r2SCANh predicts that ScFe3O6 in C2/c, #15 has a volume of the conventional unit cell (80 atoms) of 893.6 Å³ and a volume per atom of 11.17 Å³.
HSE06 predicts that fangite (Tl3AsS4) has a unit cell volume of 955.8 Å³ and a number of atoms in the cell of 32.
PBEsol gives Cd6TeSSe4 in Cm a conventional cell volume (24 atoms) of 685.5 Å³.
r2SCAN predicts that SnMn3N antiperovskite has a unit cell volume of 68.25 Å³ and a number of formula units Z of 1.
r2SCAN predicts that GaSr3N3 in Pnma, #62 has a unit cell volume of 479.9 Å³ and a number of formula units Z of 4.
PBEsol predicts that Cd2BaO3 in Immm, #71 has a unit cell volume (12 atoms) of 184.3 Å³.
r2SCAN gives Nb5TiC3 in R3, #146 a conventional cell volume (hexagonal axes, Z = 3) of 375.9 Å³.
HSE06 gives LaKO2 in R-3m, #166 a cell volume V (hexagonal axes) of 223.1 Å³ and a number of atoms in the cell of 12.
r2SCAN gives NbTaAl10 in P312 a volume of the conventional unit cell of 191.8 Å³ and a number of formula units Z of 1.
HSE06 predicts that NaCs3Te in Pm-3m, #221 has a unit cell volume (5 atoms) of 409.7 Å³ and a volume per atom of 81.94 Å³.
rev-vdW-DF2 predicts that ScBiS3 in R3c, #161 has a cell volume (hexagonal axes, 30 atoms) of 711.9 Å³.
LDA gives AlInY6N8 in C2/m, #12 a conventional cell volume of 417.7 Å³ and a number of formula units Z of 2.
r2SCAN predicts that Mg3P2 in Ia-3, #206 has a unit-cell volume (80 atoms) of 1732 Å³.
PBE predicts that rocksalt YAs in Fm-3m, #225 has a conventional cell volume of 197.8 Å³, a number of formula units Z of 4 and a volume per atom of 24.73 Å³.
LDA gives rocksalt CaTe in Fm-3m, #225 a unit-cell volume of 240.9 Å³ and a number of atoms in the cell of 8.
PET-OMat-S (machine-learned potential) gives Li3Ni2Au4 in C2/m, #12 a conventional cell volume (18 atoms) of 263.8 Å³.
HSE06 predicts that AuCuK2Cl6 in I4/mmm, #139 has a unit cell volume (20 atoms) of 551.2 Å³ and a volume per atom of 27.56 Å³.
MACE-MPA-0 (machine-learned potential) gives TiHf2N3 in Immm, #71 a conventional cell volume (12 atoms) of 133.0 Å³.
WC predicts that NbW3 in Cmmm has a unit cell volume of 129.8 Å³ and a number of atoms in the cell of 8.
r2SCAN predicts that TiMnCu2S2Se2 in Fmm2, #42 (remark: not the ground state) has a volume of the conventional unit cell of 665.0 Å³ and a number of formula units Z of 4.
r2SCAN predicts that GdLiO2 in P2_1/c, #14 has a unit cell volume (16 atoms) of 217.4 Å³ and a volume per atom of 13.59 Å³.
MACE-MPA-0 (machine-learned potential) predicts that Cu2MnSc in P4/mmm, #123 (remark: doubtful: it relaxed to a cell whose proportions differ from the given one's by over 8%) has a volume of the conventional unit cell (4 atoms) of 59.29 Å³.
r2SCAN gives Mn2Mg5Se3Te4 in R3m, #160 a unit cell volume (hexagonal axes) of 1259 Å³ and a number of atoms in the cell of 42.
MACE-MPA-0 (machine-learned potential) gives GaLiSi2O6 in C2/c, #15 a unit cell volume of 424.2 Å³ and a number of formula units Z of 4.